DFT results

* orthorhombic MgZnF<sub>4</sub> [Pnc2]: r²SCAN (remark: signs depend on the cell's orientation) ions' part of the Pockels coefficient (r23) -0.37 pm/V, ions' part of the Pockels coefficient (r51) 0.34 pm/V, ions' part of the Pockels coefficient (r42) -0.11 pm/V, ions' part of the Pockels coefficient (r13) 0.06 pm/V, ions' part of the Pockels coefficient (r33) -0.02 pm/V
* cubic ZrRhSb [F-43m]: r²SCAN (remark: signs depend on the cell's orientation) ions' part of the Pockels coefficient (r41) -1.19 pm/V
* monoclinic MoO<sub>2</sub>Br<sub>2</sub> [Cc]: r2SCAN and r2SCAN+rVV10 (remark: signs depend on the cell's orientation) ions' part of the Pockels coefficient (r33) -14.7 pm/V, ions' part of the Pockels coefficient (r31) 3.56 pm/V, ions' part of the Pockels coefficient (r53) 2.91 pm/V, ions' part of the Pockels coefficient (r13) -3.63 pm/V, ions' part of the Pockels coefficient (r42) -0.05 pm/V, ions' part of the Pockels coefficient (r23) 0.87 pm/V
* rhombohedral BiAlO<sub>3</sub> [R3m]: r²SCAN (remark: signs depend on the cell's orientation) ions' part of the Pockels coefficient (r51) 15.0 pm/V, ions' part of the Pockels coefficient (r13) 7.69 pm/V, ions' part of the Pockels coefficient (r33) 7.23 pm/V, ions' part of the Pockels coefficient (r22) -5.42 pm/V
* tetragonal Mg<sub>5</sub>TeSe<sub>4</sub> [I-4m2]: r2SCAN and r2SCAN+rVV10 (remark: signs depend on the cell's orientation) ions' part of the Pockels coefficient (r13) -0.60 pm/V, ions' part of the Pockels coefficient (r51) -0.63 pm/V
* monoclinic Hf<sub>3</sub>SnO<sub>8</sub> [P2]: r²SCAN (remark: signs depend on the cell's orientation) ions' part of the Pockels coefficient (r22) 1.42 pm/V, ions' part of the Pockels coefficient (r63) -0.59 pm/V, ions' part of the Pockels coefficient (r43) 0.51 pm/V, ions' part of the Pockels coefficient (r32) 0.44 pm/V, ions' part of the Pockels coefficient (r12) -0.37 pm/V, ions' part of the Pockels coefficient (r61) 0.18 pm/V